First-principles data

CrSn2O6 in P4_2/mnm, tetragonal, -0.8% uniaxial strain along [110] by DFT-PBEsol → near-Fermi-level density of states (DOS, window half-width ≈ 0.4 eV) 0.254 states/eV per atom, DOS spin polarization near E_F 99.97 %, largest atomic spin magnetic moment 1.976 μ_B, strain energy 0.917 meV/atom, uniaxial tensile stress (negative in compression) -2.927 GPa
NaPbCuO4 in Imma, orthorhombic by DFT-HSE06 → calculated band-gap energy 1.42 eV
Mn3Co4Ge2 in P-3m1, trigonal by DFT-HSE06 → calculated band-gap energy 0.00 eV
SrRuO4 in I4_1/amd, tetragonal, at 300 K by DFT-r2SCAN → frequency below which phonons contribute 50% of κ_L in 100 nm grains 54 cm^-1, frequency below which phonons contribute 90% of κ_L in 100 nm grains 128 cm^-1